{"formula": "intermetallic Sc2Pd4CuSn", "sg": "No. 166", "xc": "r²SCAN", "spectral position of the reflectivity minimum [nm]": 530, "reflectivity at the bottom of the spectral dip [%]": 35}